{"compound": "orthorhombic LaOS", "space_group": "Cmce, No. 64", "method": "r²SCAN with HSE06 band edges", "remark": "only lower bounds", "p-type doping limit above the VBM [eV]": -0.66, "n-type pinning energy below the conduction band minimum [eV]": 0.91}
{"compound": "In2TiO5", "space_group": "Pnma", "method": "r²SCAN with HSE06 band edges", "p-type doping limit above the VBM [eV]": 1.61, "n-type pinning energy below the conduction band minimum [eV]": -0.68}
{"compound": "orthorhombic Ca2HfO4", "space_group": "Pbam, No. 55", "method": "r²SCAN with HSE06 band edges", "p-type doping limit above the VBM [eV]": 1.48, "n-type pinning energy below the conduction band minimum [eV]": 0.23}
{"compound": "PbTeO3", "space_group": "P41", "method": "r²SCAN with HSE06 band edges", "p-type doping limit above the VBM [eV]": 1.44, "n-type pinning energy below the conduction band minimum [eV]": 0.85}
{"compound": "monoclinic Sr2InTaO6", "space_group": "C2/m, No. 12", "method": "r²SCAN with HSE06 band edges", "p-type doping limit above the VBM [eV]": 1.90, "n-type pinning energy below the conduction band minimum [eV]": 1.47}
{"compound": "BaCu2GeS4", "space_group": "P3121", "method": "r²SCAN with HSE06 band edges", "p-type doping limit above the VBM [eV]": 0.15, "n-type pinning energy below the conduction band minimum [eV]": 1.06}
{"compound": "orthorhombic Sr2GeO4", "space_group": "Fddd, No. 70", "method": "r²SCAN with HSE06 band edges", "p-type doping limit above the VBM [eV]": 0.88, "n-type pinning energy below the conduction band minimum [eV]": 0.29}
{"compound": "cubic diamond (C)", "method": "r²SCAN with HSE06 band edges", "p-type doping limit above the VBM [eV]": -2.45, "n-type pinning energy below the conduction band minimum [eV]": -1.04}
{"compound": "2H-MoSeS", "space_group": "P63mc, No. 186", "method": "r²SCAN+rVV10 with HSE06 band edges", "p-type doping limit above the VBM [eV]": -1.42, "n-type pinning energy below the conduction band minimum [eV]": -0.93}
{"compound": "monoclinic IrV3O9", "space_group": "C2/c, No. 15", "method": "r²SCAN with HSE06 band edges", "p-type doping limit above the VBM [eV]": 0.66, "n-type pinning energy below the conduction band minimum [eV]": 0.29}
{"compound": "ZnSc2S4 thiospinel", "method": "r²SCAN with HSE06 band edges", "p-type doping limit above the VBM [eV]": 0.23, "n-type pinning energy below the conduction band minimum [eV]": -0.92}